DFT results

When orthorhombic GaDyO$_{3}$ (Pnma, No. 62) is calculated with r2SCAN, the highest LO frequency of the IR-active modes is 657 cm^-1. We ran r2SCAN on BaYCuS3 (Cmcm) and found that its highest LO frequency of the IR-active modes is 333 cm^-1.